First-principles data

| Compound | Theory | Remark | Result |
|---|---|---|---|
| amorphous Ge21As18Te47Se14 | DFT (r2SCAN) | a learned potential made the glass | static relative permittivity 17.229 |
| a-Ge34Se66 | DFT (r2SCAN) | a learned potential made the glass | static relative permittivity 8.949 |
| a-Ge30In6Se64 | DFT (r2SCAN) | a learned potential made the glass | static relative permittivity 10.118 |
| amorphous 68.6Al2O3-21.9B2O3-9.5CaO (mol%) | DFT (r2SCAN) | a learned potential made the glass | static relative permittivity 7.598 |
| amorphous Ta39Hf31Ti21Zr9 oxide | DFT (r2SCAN) | a learned potential made the glass | static relative permittivity 20.645 |
| amorphous 57.3In2O3-29.1ZrO2-13.7Al2O3 (mol%) | DFT (r2SCAN) | a learned potential made the glass | static relative permittivity 15.345 |
| a-Si40Ge28Se19Te13 | DFT (r2SCAN) | a learned potential made the glass | static relative permittivity 14.581 |
| amorphous 68.4TiO2-31.6Ga2O3 (mol%) | DFT (r2SCAN) | a learned potential made the glass | static relative permittivity 19.097 |
| amorphous Al75Mg25 oxynitride with 20% N | DFT (r2SCAN) | a learned potential made the glass | static relative permittivity 8.909 |
| a-Hf0.5Al0.25La0.25O1.476N0.182 | DFT (r2SCAN) | a learned potential made the glass | static relative permittivity 20.474 |
| amorphous Al62Ti38 oxide | DFT (r2SCAN) | a learned potential made the glass | static relative permittivity 15.686 |
| a-Sb40Se33Te27 | DFT (r2SCAN) | a learned potential made the glass | static relative permittivity 39.222 |
| a-Ge15As9Se69S7 | DFT (r2SCAN) | a learned potential made the glass | static relative permittivity 8.033 |
| a-Al0.36Zr0.31Hf0.22La0.11O1.586N0.119 | DFT (r2SCAN) | a learned potential made the glass | static relative permittivity 17.192 |
| amorphous 60Ga2O3-40ZnO (mol%) | DFT (r2SCAN) | a learned potential made the glass | static relative permittivity 11.534 |
| a-La18.18Si18.18O63.64 | DFT (r2SCAN) | a learned potential made the glass | static dielectric constant 13.55; electronic dielectric constant ε_∞ 3.26 |
| amorphous 83SiO2-13.5B2O3-3.5P2O5 (mol%) | DFT (r2SCAN) | a learned potential made the glass | static relative permittivity 3.789 |
| a-As40Ge18Se42 | DFT (r2SCAN) | a learned potential made the glass | static relative permittivity 11.696 |
| a-As31Ge28Se25Te16 | DFT (r2SCAN) | a learned potential made the glass | static relative permittivity 16.028 |